First-principles data

CuF7Tc (C2/c) by r2SCAN -> electron m* at 25° relative to the a–b plane normal 16 m_0
C26H22N2O10S2 (P-1) by r²SCAN+rVV10 -> electron effective mass m_e* at 6° from a 13 m_0, effective mass of electrons (7° from the normal to the a–c plane) 49 m_0